At the DFT (PBE) level, VTiSSe3 (Pm) (remark: another spin order may be lower) shows a total magnetic moment of 1.00 μB per formula unit.
According to r2SCAN meta-GGA, V10Au2Al6C5 (R-3m) has a total magnetic moment of 0.00 μB per formula unit.
At the HSE06+D3 level, NaLaI4 (P2/m) shows a total magnetic moment of 0.00 μB per formula unit.
According to r2SCAN+U, Rb3ZnMn2F9 (P-3m1) has a total magnetic moment of 0.00 μB per formula unit.
According to r2SCAN+rVV10, In4Te3Se (P2/c) has a total magnetic moment of 0.00 μB per formula unit.
According to DFT-LDA, CoRuAg14 (Cmmm) (remark: another spin order may be lower) has a total magnetic moment of 1.39 μB per formula unit.
At the r2SCAN meta-GGA level, Cs2AgScF6 (P4/mmm) shows a total magnetic moment of 0.00 μB per formula unit.
According to rSCAN, Sr2CuP2O8 (C2/m) (remark: other calculations of this phase find no net moment) has a total magnetic moment of 1.00 μB per formula unit.
At the r2SCAN meta-GGA level, CdZn2S3 (Cmc2_1) shows a total magnetic moment of 0.00 μB per formula unit.
At the r2SCAN meta-GGA level, Er2Ni2Si3 (Cmcm) (remark: 4f moments left out) shows a total magnetic moment of 0.00 μB per formula unit.
At the r2SCAN meta-GGA level, K2PaTaO6 (Fm-3m) shows a total magnetic moment of 0.00 μB per formula unit.
According to DFT (PBEsol), CrIr2Ni9 (P4/mmm) (remark: another spin order may be lower) has a total magnetic moment of 2.25 μB per formula unit.